| formula | symmetry | theory | remark | ΔE_f [eV per atom] |
|---|---|---|---|---|
| Hf₄Fe₃Co | Pmmm, #47 | mBEEF | doubtful: it includes the strain energy of another functional's geometry | -0.4 |